r2SCAN+rVV10 predicts that TlHfTe₂ [P-3m1] has a net magnetic moment of 0.0 μB/atom.

HSE06+BSE gives NiZnC₄N₄ [P4₂/mcm] (external pressure of 3 GPa) an energy of the lowest bright exciton of 2.885 eV.

MS1 predicts that Rb₂HgF₆ [Fm-3m] (remark: doubtful: the average over energy may be far from the value at the Fermi level itself, and can even change the other way) has a density of states within about 0.2 eV of the Fermi level of 0.956 states/eV per atom.

r²SCAN gives a (001)-oriented surface of LaMgPdGe₂ [I-4m2] (top layer half a layer of Ge, then La and, on the other side, top layer half a layer of Ge, then MgPd) a mean surface energy of 1.17 J/m² and a mean tensile surface stress averaged over directions of 1.1 N/m.

r2SCAN with HSE06 band edges predicts that a Mg vacancy (V_{Mg}) in MgS₂O₇ [P-1] (Wyck. 1a, frac. coords. 0 0 0) (remark: further charges may be stable) has a unpaired electrons (charge -1) of 1 and a unpaired electrons (charge -2) of 0.00.

r2SCAN+rVV10 gives C4Cl6Ge2O4Ru [P21/c] (at 3 GPa) (remark: doubtful) a hole mass (harmonic mean over directions) of 3.147 m_e.

r2SCAN+U gives Li₃Sc₂VO₆ [P-1] a quadrupole coupling size (V) of 8.49 MHz and a highest NQR line (V) of 1.81 MHz.

r2SCAN+rVV10 with HSE06 band edges predicts that Zr at the In position (Zr_{In}) in In₂Se₃ [Imm2] has a transition level above valence band (+1/0) of 1.12 eV and a transition level below conduction band (+1/0) of 0.01 eV.

r²SCAN gives Al₂InGa₂As₅ [Cm] a lowest optical phonon at the zone centre (negative if imaginary) of 57.07 cm⁻¹.

r²SCAN predicts that YPd6Au5 [Cmmm] has a mean Bader basin volume (Y) of 12.9 Å³, a mean Bader basin volume (Pd) of 16.2 Å³ and a mean Bader basin volume (Au) of 18.2 Å³.

r2SCAN+rVV10 gives Nd₅Bi₃ [P6₃/mcm] a volume of 32 Å³/atom.

MS-PBEl gives CdPtSn [F-43m] a formation energy of -0.4 eV/atom.

r2SCANh, of the electrons alone, at long wavelengths predicts that Ba₂Cu₂O₃ [C2/m] has a birefringence of 0.023 and a refractive index of 1.980.

r²SCAN predicts that L12 YTl₃ has an elastic constant (C11) of 71.5 GPa, an elastic constant (C12) of 46.0 GPa and an elastic constant (C44) of 20.8 GPa.

r2SCAN+rVV10 predicts that Bi₂N₂Se₃ [P-1] has a quadrupole coupling size (N) of 5.49 MHz and a highest NQR line (N) of 4.21 MHz.

r2SCAN+U predicts that La₇Mo₇O₃₀ [R-3] has a thermal expansion at 300 K (a) of 7.9 ppm/K, a thermal expansion at 300 K (b) of 7.9 ppm/K and a thermal expansion at 300 K (c) of 8.8 ppm/K.